GFN1-xTB (tight binding) run on SiGe9 in Cm finished: volume of the conventional unit cell (20 atoms) = 482.4 Å³
DFT (r2SCAN) run on Ni6PdPt in Fm-3m finished: volume of the conventional unit cell (Z = 4) = 378.2 Å³, volume per atom = 11.82 Å³
DFT (PBEsol) run on InAlAsP in Pmm2 finished: volume of the conventional unit cell = 95.95 Å³, number of atoms in the cell = 4
DFT (r2SCAN) run on LiCuFe2Se4 in P-42m finished: volume of the conventional unit cell = 180.9 Å³, number of formula units Z = 1, volume per atom = 22.61 Å³
DFT (r2SCAN) run on H2B2P2O7 in C2 finished: volume of the conventional unit cell (26 atoms) = 289.6 Å³
rigid-ion Morse (force field) run on GeSn3O8 in R3m finished: volume of the conventional unit cell (hexagonal axes) = 962.2 Å³, number of formula units Z = 3
PBE+D3(BJ) run on TaSnS3Se in P3m1 finished: volume of the conventional unit cell (6 atoms) = 128.8 Å³
CHGNet 0.3.0 (machine-learned potential) run on HfNbSi2O7 in C2 (remark: doubtful: it relaxed to a cell whose proportions differ from the given one's by over 8%) finished: volume of the conventional unit cell = 267.7 Å³, number of atoms in the cell = 22, volume per atom = 12.17 Å³
PET-OMat-S (machine-learned potential) run on GaAlAs2 in P3m1 finished: volume of the conventional unit cell = 284.0 Å³, number of atoms in the cell = 12
MACE-MPA-0 (machine-learned potential) run on Zr8Zn4InGa3 in Immm finished: volume of the conventional unit cell (32 atoms) = 610.5 Å³
DFT (r2SCAN) run on Sc2CuSi in P2_1/m finished: volume of the conventional unit cell = 144.5 Å³, number of formula units Z = 2, volume per atom = 18.06 Å³
DFT (PBEsol) run on Ru3Pt2PdNi6 in Pmm2 finished: volume of the conventional unit cell = 147.8 Å³, number of formula units Z = 1